compound  symmetry  case  functional  remark  result  measured
barium metaniobate  Pbam, orthorhombic  Co_Nb defect  DFT-HSE06  -  (-2/-3) defect level above the top of the valence band 2.05 eV; (-2/-3) defect level below the bottom of the conduction band 2.03 eV  -
NpIn2SbO8  Cmmm, orthorhombic  121Sb Mössbauer spectroscopy  DFT-r2SCAN  -  Sb isomer shift relative to InSb 8.01 mm/s; Mössbauer quadrupole coupling of antimony 3.80 mm/s; Sb-site V_zz -8.66 ×10²¹ V/m²; asymmetry parameter η of the Sb EFG tensor 0.67  -
WNiCs2S4  Fddd, orthorhombic  -  r²SCAN+rVV10  -  magnitude of e²qQ/h at the Ni site 10.0 MHz; highest nuclear quadrupole resonance frequency of nickel 5.05 MHz; W-site V_zz -30.0 ×10²¹ V/m²; asymmetry parameter η of the W EFG tensor 0.20; S-site V_zz -2.95 ×10²¹ V/m²; asymmetry parameter η of the S EFG tensor 0.49  -
Fe3B0.25C0.75  Pnma  random alloy  DFT-r2SCAN  -  average sphere-integrated spin moment magnitude per Fe atom 2.42 μ_B; average sphere-integrated spin moment magnitude per C atom 0.17 μ_B; average sphere-integrated spin moment magnitude per B atom 0.20 μ_B  -
Hg4Cd2S3Se3  P3m1, trigonal  +2.4% (0001) biaxial strain  DFT-HSE06  -  calculated bandgap 0.38 eV  -
Fm-3m MgO(100) on R-3m CuGaO2(01-12)  -  -  r²SCAN+rVV10  -  work of separation 1.59 J/m²; shortest nearest-neighbour distance across the interface 1.98 Å; dipole potential step across the interface -1.71 eV  -
Co2GdSi2  I4/mmm, tetragonal  -  DFT-r2SCAN  -  ⟨V_Bader⟩(Gd) 15.9 Å3; ⟨V_Bader⟩(Co) 13.6 Å3; ⟨V_Bader⟩(Si) 15.0 Å3  -
CaAgBiS3  P21/m  -  r²SCAN shifted to the HSE06 gap  -  index of refraction at 589 nm along a principal axis tilted 33° from a 3.08; b-axis refractive index at 589 nm 3.21; index of refraction at 589 nm for light polarized 21° from the c-axis 3.26  -
Ga7AlSb8  F-43m  electrons  r²SCAN + spin-orbit coupling  The undoped crystal's own electrons and holes change the coefficient by 10 μV/K or more up to 10¹⁸ per cm³ at 600 K and up to 10¹⁹ at 900 K, and the second set's often at heavier doping and lower temperature too. Those values hang on the gap, and on giving electrons and holes the same relaxation time. r2SCAN usually makes a gap too narrow. HSE06 gives these bands a gap of 0.76 eV  thermopower at 300 K for a doping level of 1e+18 cm⁻³ -158 μV/K; thermopower at 300 K for a doping level of 1e+19 cm⁻³ -156 μV/K; thermopower at 300 K for a doping level of 1e+20 cm⁻³ -70 μV/K  -
Nb13Au3  Pmmm  -  DFT-r2SCAN  -  ΔH_f -0.11 eV/atom  -
europium(II) orthosilicate  P21/c, monoclinic  -  DFT-r2SCAN  -  saturation magnetization 1.68 T; FM stabilisation energy against the most favourable competing order 6 meV per magnetic atom  Eu2SiO4 (orthorhombic, Pnma): saturation moment per atom 1.71 μB (powder, 0 K)
SrCu5Ga2  Immm  -  DFT-r2SCAN  -  ρλ along the worst axis 15.6 ×10⁻¹⁶ Ω m²  -
titanium disulphide  P42/mnm, tetragonal  -  vdW-DF3-opt2  without LO-TO splitting  highest phonon wavenumber at q = 0 (without LO–TO splitting) 399 cm-1  -
Sn7Ge9  P3m1  -  HISS+SOC  -  volume 27.5 Å³/atom  -
Zn5Cu2NbTi2  P4/mbm, tetragonal  -  DFT-r2SCAN  -  bare conduction-electron plasma energy E_p 2.20 eV; minimum principal-axis bare plasma energy ħω_p,min 2.10 eV; ħω of the lowest plasmon 14.66 eV; plasmonic quality factor −ε_1/ε_2 at 633 nm 0.10; solar absorptance of an opaque sample 42 %; light transmittance τ_v of a 10 nm layer 21 %  -
Sn2Pt2Mg  C2/m, monoclinic  -  DFT-r2SCAN  -  calculated bandgap 0.00 eV  -
Cu3TiS4  P-43m  -  DFT-r2SCAN  -  bare conduction-electron plasma energy E_p 1.49 eV; ħω of the lowest plasmon 19.09 eV; solar absorptance of an opaque sample 65 %; light transmittance τ_v of a 10 nm layer 42 %; average interband contribution to Im(ε) in the 800–2500 nm range 8.0  -
AlIn3P2Sb2  Cmm2, orthorhombic  -  DFT-r2SCAN  -  unit cell dimension a 8.608 Å; cell parameter along the b axis 8.688 Å; unit-cell parameter c 6.138 Å; ρ_calc 4.897 g cm⁻³; average nearest-neighbour interatomic distance 2.554 Å  -
tungsten monophosphide  P-6m2, hexagonal  -  PET-OMAD-S (machine-learned potential)  -  Hill shear modulus 124.5 GPa; VRH Young's modulus 319.2 GPa; elastic stiffness constant C11 331.1 GPa; elastic stiffness constant C12 138.6 GPa; elastic stiffness constant C13 217.5 GPa; elastic stiffness constant C33 481.9 GPa  -
OsPtBaO6  P312, trigonal  -  DFT-r2SCAN  -  site-projected magnetic moment of Os 0.85 μ_B  -
m-zirconium(IV) oxide  -  C_O–La_Zr pair  DFT-HSE06  the host may rearrange around C_O–La_Zr(+5); C_O–La_Zr(+5) may not be converged; shallow levels aren't counted  maximum stable defect charge q 5 e  -
C12H9ClN4OS  P-1, triclinic  -  r²SCAN+rVV10  -  effective electron mass at 9° to the [101] direction 1.7 m0; effective electron mass at 16° to the [1−10] direction 4.2 m0; effective electron mass at 18° to the [11−1] direction 26 m0  -
GaAl3In6P2As8  C2, monoclinic  -  DFT-PBEsol  -  hole conductivity effective mass (directional harmonic mean) 0.083 m0; E_mix (ref. In3Al2PAs4 and In3Ga2PAs4, both Imm2) -1.120 meV atom⁻¹  -
diiron carbide  Pnnm, orthorhombic  -  DFT-r2SCAN  -  saturation magnetization 1.58 T; spin polarization at E_F -68 %  Fe2C (χ, C2/c): saturation moment per atom 1.17 μB